{"compound": "ErMn₄Si₄Zr", "space_group": "P4/mmm", "system": "gap: HSE06", "method": "Meep, on r²SCAN", "two-pitch best-focus delta of the mask [nm]": 5.4, "dense L/S contrast of the mask [%]": 96.6}